Simulation summary

At the r2SCAN+rVV10 level, amorphous Sn74Si10Al9W7 oxide (remark: a learned potential made the glass) shows a vibrational entropy at 300 K of 2.26 k_B per atom and a zero-point energy of 74.6 meV/atom.
According to r2SCAN+rVV10, amorphous La-doped HfO₂ (20 cation % La) (remark: a learned potential made the glass) has a vibrational entropy at 300 K of 2.59 k_B per atom and a zero-point energy of 64.0 meV/atom.
At the r2SCAN+rVV10 level, amorphous B₃C₂ (1.830 g/cc) (remark: a learned potential made the glass) shows a vibrational entropy at 300 K of 0.930 k_B per atom and a zero-point energy of 129 meV/atom.
According to r2SCAN+rVV10, amorphous Si-Zn-B-O (cation ratio Si:Zn:B = 53:38:9) (remark: a learned potential made the glass) has a vibrational entropy at 300 K of 2.06 k_B per atom and a zero-point energy of 92.8 meV/atom.
At the r2SCAN level, amorphous cobalt-iron-hafnium (67 at.% Co, 21 at.% Fe and 12 at.% Hf) (remark: a learned potential made the glass; some cells are partly ordered) shows a vibrational entropy at 300 K of 3.80 k_B per atom and a zero-point energy of 34.0 meV/atom.
At the r2SCAN+rVV10 level, amorphous Si-B-O (cation ratio Si:B = 63:37) (remark: a learned potential made the glass) shows a vibrational entropy at 300 K of 1.67 k_B per atom and a zero-point energy of 114 meV/atom.
According to r2SCAN, amorphous iron-chromium-cobalt-boron (71 at.% Fe, 10 at.% Cr, 5 at.% Co and 14 at.% B) (remark: a learned potential made the glass) has a vibrational entropy at 300 K of 3.21 k_B per atom and a zero-point energy of 44.3 meV/atom.
According to r2SCAN, amorphous Fe79B15C6 (remark: a learned potential made the glass) has a vibrational entropy at 300 K of 2.91 k_B per atom and a zero-point energy of 49.9 meV/atom.
According to r2SCAN+rVV10, amorphous Si69Zr24B7 oxide (remark: a learned potential made the glass; the cells have voids) has a vibrational entropy at 300 K of 1.86 k_B per atom and a zero-point energy of 97.3 meV/atom.
According to r2SCAN, amorphous cobalt-boron-phosphorus (74 at.% Co, 19 at.% B and 7 at.% P) (remark: a learned potential made the glass) has a vibrational entropy at 300 K of 3.01 k_B per atom and a zero-point energy of 49.1 meV/atom.
According to r2SCAN+rVV10, amorphous Al-doped SiO₂ (18 cation % Al) (remark: a learned potential made the glass) has a vibrational entropy at 300 K of 1.71 k_B per atom and a zero-point energy of 103 meV/atom.
At the r2SCAN+rVV10 level, amorphous Si₀.₂₂₁B₀.₃₂₄N₀.₄₅₆:H (32 at.% H, 2.492 g/cc) (remark: a learned potential made the glass) shows a vibrational entropy at 300 K of 0.825 k_B per atom and a zero-point energy of 172 meV/atom.
At the r2SCAN+rVV10 level, amorphous Al-doped SnO₂ (20 cation % Al) (remark: a learned potential made the glass) shows a vibrational entropy at 300 K of 2.20 k_B per atom and a zero-point energy of 72.9 meV/atom.
At the r2SCAN level, amorphous Co68Y19Al7B6 (remark: a learned potential made the glass) shows a vibrational entropy at 300 K of 3.75 k_B per atom and a zero-point energy of 36.6 meV/atom.
According to r2SCAN+rVV10, amorphous Si63Y25Al12 oxynitride with 23% N (remark: a learned potential made the glass) has a vibrational entropy at 300 K of 1.76 k_B per atom and a zero-point energy of 94.3 meV/atom.
According to r2SCAN+rVV10, amorphous ITZO (In:Sn:Zn = 56:24:20) (remark: a learned potential made the glass) has a vibrational entropy at 300 K of 2.63 k_B per atom and a zero-point energy of 61.8 meV/atom.